In0.5Pb0.5Te (space group Fm-3m, cubic), disordered solid solution by r2SCAN+rVV10 → mixing energy 29.0 meV/atom, interaction parameter 0.232 eV per shared site, density 7.51 g/cm³, volume above Vegard's law 0.2 %
Ca0.9Sr0.1WO4 (space group I41/a, tetragonal), disordered solid solution by r²SCAN → mixing energy 2.2 meV/atom, interaction parameter 0.150 eV per shared site, density 6.16 g/cm³, volume above Vegard's law 0.0 %